First-principles data

PBEsol+DMFT predicts that A15 PtCr3 has an electronic heat capacity coefficient of 24.164 mJ/(mol K²).

PBEsol+DMFT gives Au3PdSb6 (P3m1, no. 156) (remark: doubtful: differences from other cells or methods may come from unequal k-meshes, smearings or other settings) an electronic heat capacity coefficient of 15.69 mJ/(mol K²).

PBEsol+DMFT predicts that Ni4Pt3(11-20) surface (R-3m, no. 166) (film 4.0 angstroms in thickness) has an electronic heat capacity coefficient of 82.67 mJ/(mol K²).

PBEsol+DMFT gives Ru2SrSe6 (P-31m, no. 162) an electronic heat capacity coefficient of 7.794 mJ/(mol K²).

PBEsol+DMFT gives CoMgGe (P4/nmm, no. 129) an electronic heat capacity coefficient of 5.319 mJ/(mol K²).

PBEsol+DMFT gives PdSrS2O (Cmcm, no. 63) (in the SrNiS2O lattice) an electronic heat capacity coefficient of 6.650 mJ/(mol K²).

PBEsol+DMFT predicts that YTiPt (P-62m) has an electronic heat capacity coefficient of 6.723 mJ/(mol K²).

PBEsol+DMFT gives SrMgCoGa2 (P4/mmm) an electronic heat capacity coefficient of 12.685 mJ/(mol K²).

PBEsol+DMFT predicts that W2VS5Te (P3m1) has an electronic heat capacity coefficient of 12.357 mJ/(mol K²).

PBEsol+DMFT gives RhLaMgSi2 (I-4m2, no. 119) an electronic heat capacity coefficient of 4.215 mJ/(mol K²).

PBEsol+DMFT predicts that hexagonal Cr2N(10-10) surface (film 8.2 angstroms in thickness) has an electronic heat capacity coefficient of 8.841 mJ/(mol K²).

PBEsol+DMFT predicts that AuRuTa (I4mm, no. 107) has an electronic heat capacity coefficient of 1.425 mJ/(mol K²).

PBEsol+DMFT gives Nb2HfN (P4/nmm, no. 129) an electronic heat capacity coefficient of 7.124 mJ/(mol K²).

PBEsol+DMFT gives TiCrNi6 (Pmm2) an electronic heat capacity coefficient of 37.696 mJ/(mol K²).

PBEsol+DMFT predicts that Cu4LuYO8 (I-4, no. 82) has an electronic heat capacity coefficient of 39.34 mJ/(mol K²).

PBEsol+DMFT gives VFe3 (Pm-3m) (+1% uniaxial strain along [111]) an electronic heat capacity coefficient of 47.28 mJ/(mol K²).

PBEsol+DMFT gives Cr3BP (Cmcm) an electronic heat capacity coefficient of 20.400 mJ/(mol K²).

PBEsol+DMFT gives Co2SrSb2(101) surface (I4/mmm, no. 139) (film 8.0 angstroms in thickness) an electronic heat capacity coefficient of 42.895 mJ/(mol K²).

PBEsol+DMFT predicts that Ni4Cu (I4/mmm) has an electronic heat capacity coefficient of 86.55 mJ/(mol K²).

PBEsol+DMFT predicts that Ti5Mo3C2N2 (C2) has an electronic heat capacity coefficient of 22.64 mJ/(mol K²).

PBEsol+DMFT gives Cu2AgO4 (Imma, no. 74) ((010) plane strained biaxially by -1%) an electronic heat capacity coefficient of 11.718 mJ/(mol K²).

PBEsol+DMFT predicts that RhCo2Ni (Pmm2) (-0.75% biaxial strain in the (001) plane) has an electronic heat capacity coefficient of 54.68 mJ/(mol K²).

PBEsol+DMFT gives Co6FeHf2 (C2/m, no. 12) ((010) plane strained biaxially by +3%) an electronic heat capacity coefficient of 113.94 mJ/(mol K²).

PBEsol+DMFT predicts that Ni4Se (P-421c, no. 114) has an electronic heat capacity coefficient of 9.745 mJ/(mol K²).

PBEsol+DMFT predicts that Al3Ni4W (I4/mmm, no. 139) has an electronic heat capacity coefficient of 11.680 mJ/(mol K²).

PBEsol+DMFT gives Co6RhRu (Pmm2, no. 25) an electronic heat capacity coefficient of 96.24 mJ/(mol K²).

PBEsol+DMFT gives Pd4Ni (C2/m) an electronic heat capacity coefficient of 39.490 mJ/(mol K²).

PBEsol+DMFT predicts that HfNbS4 (P-3m1) (on the lattice of HfNbSe4) has an electronic heat capacity coefficient of 9.090 mJ/(mol K²).

PBEsol+DMFT gives a 2D sheet of VSe2 (P63/mmc, no. 194) (1-layer) an electronic heat capacity coefficient of 16.194 mJ/(mol K²).

PBEsol+DMFT predicts that TiIr (Cmcm) has an electronic heat capacity coefficient of 4.730 mJ/(mol K²).

PBEsol+DMFT predicts that RuSi (Pnma) has an electronic heat capacity coefficient of 3.656 mJ/(mol K²).

PBEsol+DMFT predicts that NbTaAl2 (Cmmm) has an electronic heat capacity coefficient of 4.212 mJ/(mol K²).